{"formula": "monoclinic ZrO2", "case": "(Mg_Zr–Mg_Zr) defect complex", "xc": "HSE06", "metastable (2-/3-) level relative to the valence band maximum [eV]": 2.18, "metastable (2-/3-) level's depth below the conduction band minimum [eV]": 3.03, "metastable (3-/4-) level relative to the valence band maximum [eV]": 1.72, "metastable (3-/4-) level's depth below the conduction band minimum [eV]": 3.49}
{"formula": "hexagonal BN", "case": "(H_i–C_N) defect complex", "xc": "r2SCAN", "remark": "C_N–H_i(-2) is lower with its parts further apart", "metastable (-/2-) level relative to the valence band maximum [eV]": 3.66}
{"formula": "monoclinic HfO2", "sg": "P21/c, #14", "case": "(Sn_Hf–N_O) defect complex", "xc": "r2SCAN", "metastable (4+/3+) level relative to the valence band maximum [eV]": 0.35, "metastable (3+/2+) level relative to the valence band maximum [eV]": 0.32, "metastable (+/0) level relative to the valence band maximum [eV]": 0.83, "metastable (0/-) level relative to the valence band maximum [eV]": 0.98, "metastable (-/2-) level relative to the valence band maximum [eV]": 4.45}
{"formula": "corundum (Al2O3)", "case": "(V_Al–Si_Al) defect complex", "xc": "r2SCAN", "remark": "Si_Al–v_Al(-4) may not be converged; Si_Al–v_Al can rearrange into a lower defect", "metastable (3-/4-) level relative to the valence band maximum [eV]": 6.84}
{"formula": "InGaZnO4", "sg": "P2/m", "case": "N on O's site next to Sn on Ga's site, an ordered alloy", "xc": "HSE06", "remark": "the host may rearrange around N_O–Sn_Ga(+3)", "metastable (3+/2+) level relative to the valence band maximum [eV]": 0.57, "metastable (3+/2+) level's depth below the conduction band minimum [eV]": 2.42}
{"formula": "β-Ga2O3", "case": "(Fe_Ga–C_O) defect complex", "xc": "HSE06", "metastable (4+/3+) level relative to the valence band maximum [eV]": 1.08, "metastable (4+/3+) level's depth below the conduction band minimum [eV]": 3.10, "metastable (3+/2+) level relative to the valence band maximum [eV]": 2.51, "metastable (3+/2+) level's depth below the conduction band minimum [eV]": 1.67, "metastable (2+/+) level relative to the valence band maximum [eV]": 2.33, "metastable (2+/+) level's depth below the conduction band minimum [eV]": 1.86}
{"formula": "beta-Si3N4", "case": "(O_i–O_i) defect complex", "xc": "HSE06", "remark": "O_i–O_i(-4) may not be converged; O_i–O_i can rearrange into a lower defect", "metastable (3-/4-) level relative to the valence band maximum [eV]": 2.89, "metastable (3-/4-) level's depth below the conduction band minimum [eV]": 2.88}
{"formula": "cubic Sc2O3", "sg": "Ia-3, #206", "case": "(N_O–Al_Sc) defect complex", "xc": "r2SCAN", "metastable (2+/+) level relative to the valence band maximum [eV]": 1.46, "metastable (+/0) level relative to the valence band maximum [eV]": 1.02}
{"formula": "HfZrO4", "sg": "Pc, #7", "case": "(Al_Zr–Al_Zr) defect complex, an ordered alloy", "xc": "HSE06", "remark": "the host may rearrange around Al_Zr–Al_Zr(0)", "metastable (0/-) level relative to the valence band maximum [eV]": 1.96, "metastable (0/-) level's depth below the conduction band minimum [eV]": 3.62}
{"formula": "sinoite (Si2N2O)", "case": "H_i", "xc": "r2SCAN", "metastable (+/0) level relative to the valence band maximum [eV]": 3.59, "metastable (0/-) level relative to the valence band maximum [eV]": 2.62}
{"formula": "low quartz (SiO2)", "case": "(Ge_Si–As_Si) defect complex", "xc": "r2SCAN", "metastable (+/0) level relative to the valence band maximum [eV]": 3.43}
{"formula": "wurtzite BeO", "sg": "P63mc, #186", "case": "F_O", "xc": "r2SCAN", "metastable (+/0) level relative to the valence band maximum [eV]": 7.44, "metastable (0/-) level relative to the valence band maximum [eV]": 6.71, "metastable (-/2-) level relative to the valence band maximum [eV]": 8.60}